{"formula": "post-perovskite IrNaO3", "xc": "GGA-PBEsol", "formation energy [eV/atom]": -1.12}
{"formula": "BaRhGa2", "sg": "Pmmn", "xc": "r²SCAN", "wavelength (dip in reflectance) [nm]": 560, "reflectance (dip in reflectance) [%]": 47}
{"formula": "orthorhombic ordered Mg0.5Zn0.5Te", "sg": "Pmn21, #31", "case": "electron transport", "xc": "r²SCAN with spin–orbit coupling", "Seebeck coefficient at 900 K (doping 1e+18 per cm³) [μV/K]": -576, "Seebeck coefficient at 900 K (doping 1e+19 per cm³) [μV/K]": -382, "Seebeck coefficient at 900 K (doping 1e+20 per cm³) [μV/K]": -211, "Seebeck coefficient at 900 K (doping 1e+21 per cm³) [μV/K]": -106}
{"formula": "CsCl-type WTa", "xc": "PBEsol with spin–orbit coupling", "superconducting gap [meV]": 0.028, "London penetration depth [nm]": 29, "coherence length [nm]": 3700, "Sommerfeld coefficient with phonon enhancement [mJ/(K² mol of formula units)]": 5.5, "states of both spins at Fermi level [per eV per atom]": 0.85, "plasma energy [eV]": 8.0}
{"formula": "orthorhombic AlKCs2As2", "sg": "Ibam, #72", "xc": "r²SCAN+rVV10", "electron density of states mass [m_e]": 0.21, "effective density of conduction states at 300 K [per cm³]": 2.4e+18, "distance to the next conduction band [eV]": 0.28, "hole mass [m_e]": 1.1, "hole density of states mass [m_e]": 1.8, "effective density of valence states at 300 K [per cm³]": 6.1e+19}
{"formula": "tetragonal Si5C", "sg": "I-4m2, #119", "case": "under an applied pressure of 5 GPa", "xc": "mBEEF", "density of states within about 0.2 eV of the Fermi level [states/eV per atom]": 0.035}
{"formula": "monoclinic TlHCl2", "sg": "P21/m, #11", "xc": "DD-RSH-CAM", "calculated smallest direct gap [eV]": 5.477}
{"formula": "zircon-type hafnium(IV) silicate", "case": "N_O-B_Si associate", "xc": "HSE", "remark": "B_Si–N_O(+1) has rearranged away from the named sites", "binding energy (positive if they attract) (B_Si(0) + N_O(+1) → B_Si–N_O(+1)) [eV]": 2.98}
{"formula": "cubic tungsten triselenide", "sg": "Im-3, #204", "case": "(001)-plane biaxial strain: -2%", "xc": "GFN1-xTB (tight binding)", "energy relative to the unstrained cell [meV/atom]": 12.59, "mean in-plane stress, positive in tension [GPa]": -4.946}
{"formula": "trigonal Cr2MnRb3Cl9", "sg": "P-3m1, #164", "xc": "r²SCAN+U+rVV10", "net magnetic moment [μB/atom]": 0.87}
{"formula": "tetragonal CdCs2O2", "sg": "I4/mmm, #139", "xc": "revTPSS", "calculated band gap [eV]": 1.93}
{"formula": "BaCa2Ge3O9", "sg": "P-1", "xc": "r²SCAN", "mean electron effective mass [m_e]": 0.45}
{"formula": "orthorhombic GaCaBaGe", "sg": "Amm2, #38", "xc": "r²SCAN", "colour CIELAB (L*)": 72, "colour CIELAB (a*)": 1, "colour CIELAB (b*)": 3, "colour CIELAB (C*)": 3}
{"formula": "rhombohedral ZnB9N", "sg": "R-3m, #166", "xc": "r²SCAN", "shear modulus [GPa]": 164, "Young's modulus [GPa]": 393, "Poisson ratio": 0.20, "density [g/cm³]": 3.42, "hydrostatic bulk modulus [GPa]": 217, "universal anisotropy index": 0.19}
{"formula": "monoclinic tellurium(IV) oxide", "sg": "C2/c, #15", "case": "electron transport", "xc": "HSE06 with spin–orbit coupling", "Seebeck coefficient at 600 K (doping 1e+18 per cm³) [μV/K]": -581, "Seebeck coefficient at 600 K (doping 1e+19 per cm³) [μV/K]": -384, "Seebeck coefficient at 600 K (doping 1e+20 per cm³) [μV/K]": -199, "Seebeck coefficient at 600 K (doping 1e+21 per cm³) [μV/K]": -79}
{"formula": "tetragonal SnSr2BaN", "sg": "P4/mmm, #123", "xc": "r²SCAN+rVV10", "plasma frequency [eV]": 2.96, "rms Fermi velocity [×10⁵ m/s]": 3.75, "resistivity times mean free path [×10⁻¹⁶ Ω m²]": 24.2, "lowest plasma frequency [eV]": 2.67, "highest plasma frequency [eV]": 3.48, "resistivity times mean free path along best axis [×10⁻¹⁶ Ω m²]": 22.4}
{"formula": "kesterite SnZnCuAgSe4", "xc": "r²SCAN+rVV10", "bulk modulus [GPa]": 62}
{"formula": "trigonal Ag2SrBaAs2", "sg": "P-3m1, #164", "xc": "r²SCAN+rVV10", "shear modulus [GPa]": 36.0, "Young's modulus [GPa]": 88.8, "Poisson ratio": 0.23, "density [g/cm³]": 6.33, "hydrostatic bulk modulus [GPa]": 53.0, "universal anisotropy index": 0.38}
{"formula": "rhombohedral AgPdN2", "sg": "R-3m, #166", "xc": "LDA", "density of states within about 0.2 eV of the Fermi level [states/eV per atom]": 0.890, "mean Fermi velocity [10⁵ m/s]": 2.480}
{"formula": "tetragonal CaRb2Cl2I2", "sg": "I4/mmm, #139", "case": "(001)-plane biaxial strain: +2%", "xc": "r²SCAN", "lowest optical phonon at the zone centre (negative if imaginary) [cm⁻¹]": 32.37, "mean electronic relative permittivity": 2.737, "long-wavelength refractive index (mean over directions)": 1.655, "birefringence (extraordinary less ordinary index)": 0.039}
{"formula": "LaScAgIn", "sg": "F-43m", "xc": "r²SCAN", "plasma frequency [eV]": 2.47, "rms Fermi velocity [×10⁵ m/s]": 2.74, "resistivity times mean free path [×10⁻¹⁶ Ω m²]": 24.1}
{"formula": "In2Se3-oct on CdPSe3", "xc": "r²SCAN+rVV10", "binding energy [meV/Å²]": 12.3, "spacing [Å]": 3.53, "interface dipole [eV]": 0.0866}
{"formula": "sulvanite-type copper vanadium selenide", "xc": "r²SCAN", "mean longitudinal polar phonon [meV]": 24}
{"formula": "monoclinic PdGeO4", "sg": "C2/m, #12", "case": "H_i defect", "xc": "r²SCAN+rVV10 with HSE06 band edges", "remark": "further charges may be stable", "zero phonon line (hole capture at charge 0) [eV]": 2.15, "relaxation energy (hole capture at charge 0) [eV]": 0.75, "mean phonon energy (hole capture at charge 0) [meV]": 62, "lower bound on the Huang Rhys factor (hole capture at charge 0)": 12.1, "classical barrier to nonradiative capture (hole capture at charge 0) [eV]": 0.66, "emission peak if radiative (hole capture at charge 0) [eV]": 1.40}